Computed values

According to MACE-MPA-0 (machine-learned potential), Ag$_2$Cu$_3$ (R-3m, No. 166) has a volume of the unit cell (hexagonal axes) of 219.7 Å³, a number of formula units Z of 3 and a volume per atom of 14.65 Å³.
According to r2SCAN, Ru$_6$Al$_5$Si (Cmmm, No. 65) has a cell volume V of 313.8 Å³ and a number of formula units Z of 2.
According to r2SCAN, LaMgPt$_2$Ga (I-4m2, No. 119) has a volume of the conventional unit cell of 203.1 Å³ and a number of formula units Z of 2.
At the r²SCAN+D3(BJ) level, HfSn$_4$S$_4$Se$_6$ (P3m1, No. 156) shows a volume of the conventional unit cell (15 atoms) of 371.4 Å³.
At the PBEsol level, Ca$_2$TiZrO$_6$ (P4/mmm, No. 123) shows a cell volume of 125.7 Å³ and a number of formula units Z of 1.
According to r2SCAN, copper(II) hexafluorotitanate (P4/mmm, No. 123) has a cell volume (Z = 1) of 121.4 Å³.
According to LDA, ZnCN2 (R-3m) has a conventional cell volume (hexagonal axes) of 121.5 Å³ and a number of formula units Z of 3.
According to PET-MAD-S 1.6 (machine-learned potential), LiCuZnHfS4 (P222) has a volume of the unit cell of 163.1 Å³ and a number of formula units Z of 1.
At the r2SCAN level, Ac$_3$Pt$_7$Cu$_2$ (R-3m, No. 166) shows a unit cell volume (hexagonal axes, 36 atoms) of 701.6 Å³.
At the r2SCAN level, Y$_2$Sc$_2$Ge$_2$O (I4/mmm, No. 139) shows a unit cell volume (Z = 2) of 277.3 Å³.
According to PBEsol, rock-salt zirconium nitride (Fm-3m, No. 225) has a cell volume of 94.27 Å³, a number of atoms in the cell of 8 and a volume per atom of 11.78 Å³.
At the vdW-DF-cx level, SrAgCuSi2 (F222) shows a cell volume V (Z = 4) of 369.3 Å³.